Computed values

Crystal  Space group  Theory  Result
LiCuAl2Se4  I-4  LC-ωPBE  volume of the unit cell (Z = 2) 347.3 Å³; volume per atom 21.71 Å³
CuBiSb  I4mm  rVV10  volume of the unit cell (Z = 2) 150.4 Å³
Sc2TiZn  P4/mmm  DFT (PBEsol)  volume of the unit cell (4 atoms) 75.71 Å³
FeBiSbF8  Cm  PET-OMat-S (machine-learned potential)  volume of the unit cell 337.4 Å³; number of formula units Z 2
Mn2NiAuBi2  P-4m2  r2SCAN meta-GGA  volume of the unit cell 126.6 Å³; number of formula units Z 1
Pd6Si  P4/mmm  DFT (PBEsol)  volume of the unit cell (7 atoms) 103.4 Å³
ordered CsBa0.5Sr0.5Bi  P-4m2  PBE0+SOC  volume of the unit cell (6 atoms) 319.8 Å³; volume per atom 53.30 Å³
LaIn3  Pm-3m  DFT-LDA  volume of the unit cell (4 atoms) 100.9 Å³
Sr2Pt5Cd5  P-6m2  PW91  volume of the unit cell (12 atoms) 257.1 Å³
TiPt2CuAl2  P2/m  DFT (PBEsol)  volume of the unit cell 177.6 Å³; number of atoms in the cell 12; volume per atom 14.80 Å³
AgW2O2Br6  Cm  r²SCAN+U+rVV10  volume of the unit cell 534.4 Å³; number of formula units Z 2
In5GaP4Sb2  Pmm2  MACE-MPA-0 (machine-learned potential)  volume of the unit cell 341.5 Å³; number of formula units Z 1